Simulation summary

## Na₂NbReO₆ in P2₁/c, #14
r²SCAN results
orbital-resolved DOS at E_F for Nb 4d (eV⁻¹ per Nb atom): 0.19
orbital-resolved DOS at E_F for Re 5d (eV⁻¹ per Re atom): 1.09
orbital-resolved DOS at E_F for O 2p (eV⁻¹ per O atom): 0.11